Crystal; Space group; System; Functional; Remark; Result
strontium magnesium fluoride; Cmc2₁, no. 36; native strontium interstitial; r2SCAN with HSE06 band edges; further charges may be stable; "(+1/0) level relative to the valence band maximum 8.69 eV; (+1/0) level's depth below the conduction band minimum 0.43 eV"
h-boron nitride; P6₃/mmc, no. 194; nitrogen vacancy defect adjacent to hydrogen at an interstitial site; r2SCAN; -; "(+2/0) level relative to the valence band maximum 0.83 eV; (0/-1) level relative to the valence band maximum 4.31 eV"
Al₂HfO₅ glass; -; substitutional chromium on the aluminum site, average over sites; HSE06; "this method failed its lab check; a learned potential made the glass"; "(+2/+1) level relative to the valence band maximum 0.93 eV; (+2/+1) level's depth below the conduction band minimum 4.80 eV; (+1/0) level relative to the valence band maximum 2.06 eV; (+1/0) level's depth below the conduction band minimum 3.67 eV"
K₂MgH₄; I4/mmm, no. 139; substitutional copper on the magnesium site; HSE06; further charges may be stable; "(+3/+2) level relative to the valence band maximum 0.63 eV; (+3/+2) level's depth below the conduction band minimum 3.88 eV; (+2/+1) level relative to the valence band maximum 0.79 eV; (+2/+1) level's depth below the conduction band minimum 3.72 eV; (+1/0) level relative to the valence band maximum 2.44 eV; (+1/0) level's depth below the conduction band minimum 2.07 eV"
A-lanthana; -; arsenic at an interstitial site; HSE06; -; "(+5/+3) level relative to the valence band maximum 1.21 eV; (+5/+3) level's depth below the conduction band minimum 4.07 eV; (+3/-1) level relative to the valence band maximum 2.92 eV; (+3/-1) level's depth below the conduction band minimum 2.36 eV; (-1/-3) level relative to the valence band maximum 3.63 eV; (-1/-3) level's depth below the conduction band minimum 1.65 eV"
BaGaSnH; P3m1, no. 156; substitutional dysprosium on the barium site; HSE06; 4f levels left out; "(+1/0) level relative to the valence band maximum 0.82 eV; (+1/0) level's depth below the conduction band minimum 0.00 eV"
InGaZnO₄ glass; -; carbon at an interstitial site, average over sites; HSE06; "this method failed its lab check; a learned potential made the glass; often metastable; the carrier often lies away from the defect"; "(0/-2) level relative to the valence band maximum 3.55 eV; (0/-2) level's depth below the conduction band minimum -0.85 eV"
Ba(AsF6)F; P-1; interstitial H; HSE06; -; "(+1/-1) level relative to the valence band maximum 4.42 eV; (+1/-1) level's depth below the conduction band minimum 1.97 eV"
rhombohedral LAO; R3̄c, no. 167; aluminum vacancy defect adjacent to hydrogen at an interstitial site; r2SCAN; "the host may rearrange around v_Al–H_i(0); a level of v_Al–H_i may be missing"; (0/-2) level relative to the valence band maximum 0.19 eV
Ag3SbS4; I-42m; Ag vacancy, site 2a at 0 0 0; r2SCAN with HSE06 band edges; -; "(0/-1) level relative to the valence band maximum 0.08 eV; (0/-1) level's depth below the conduction band minimum 1.08 eV"
PtTeSe₄; C2/m, no. 12; native tellurium interstitial; r2SCAN+rVV10 with HSE06 band edges; further charges may be stable; "(+2/+1) level relative to the valence band maximum 0.40 eV; (+2/+1) level's depth below the conduction band minimum 0.02 eV; (+1/0) level relative to the valence band maximum 0.42 eV; (+1/0) level's depth below the conduction band minimum 0.01 eV"
BeZnGe2As4; I-42m; Be on Ge's site; r2SCAN with HSE06 band edges; further charges may be stable; "(0/-1) level relative to the valence band maximum 0.02 eV; (0/-1) level's depth below the conduction band minimum 0.44 eV; (-1/-2) level relative to the valence band maximum 0.10 eV; (-1/-2) level's depth below the conduction band minimum 0.36 eV"